Q: What does DFT-r2SCAN give for CaEu2Al2Ge4 (C2/m)?
A: The local magnetic moment on Eu is 6.80 μ_B.

Q: What does r²SCAN+rVV10 give for KNpTe2 (R-3m)?
A: The local magnetic moment on Np is 3.86 μ_B and the local magnetic moment on Te is -0.05 μ_B.

Q: What does DFT-r2SCAN give for NiRh4CuIn2 (P4/mmm)?
A: The local magnetic moment on Ni is 1.18 μ_B and the local magnetic moment on Rh is 0.40 μ_B.

Task: estimate the r²SCAN+U result for CoSc2IrO8 (Cmmm).
Answer: local magnetic moment on Co 2.78 μ_B and local magnetic moment on Ir -0.66 μ_B

Q: What does DFT-r2SCAN give for LaAg (Cmcm)?
A: The local magnetic moment on La is 0.06 μ_B.

Task: estimate the DFT-r2SCAN result for MoPt6Ga (P4/mmm).
Answer: local magnetic moment on Mo 0.91 μ_B

Task: estimate the r²SCAN+rVV10 result for BiCmI6 (C2).
Answer: Cm magnetic moment 6.83 μ_B

Q: What does DFT-r2SCAN give for RhPd4Pt5 (P4/mmm)?
A: The local magnetic moment on Rh is 1.08 μ_B.

Q: What does r²SCAN+rVV10 give for Li2PbNpBr8 (P-1)?
A: The local magnetic moment on Np is 2.97 μ_B.

Q: What does r²SCAN+U give for CuNi2Fe3(PO4)6 (R3)?
A: The local magnetic moment on Cu is -1.08 μ_B.

Task: estimate the r²SCAN+U result for rubidium manganate (Pnma).
Answer: local magnetic moment on Mn 0.82 μ_B

Q: What does DFT-r2SCAN give for CoRhPd4 (C2/m)?
A: The local magnetic moment on Co is 2.30 μ_B and the local magnetic moment on Rh is 1.28 μ_B.

Q: What does r²SCAN+U give for Na2AgMnCl6 (P1)?
A: The local magnetic moment on Ag is -0.24 μ_B and the local magnetic moment on Mn is 4.20 μ_B.

Q: What does r²SCAN+rVV10 give for CsCe2S6 (Immm)?
A: The local magnetic moment on Ce is 0.54 μ_B.

Task: estimate the DFT-r2SCAN result for TlPuVO6 (C2).
Answer: local magnetic moment on Pu 1.64 μ_B

Q: What does r²SCAN+U give for Cs2MnW3O12 (R-3m)?
A: The local magnetic moment on Mn is 2.53 μ_B.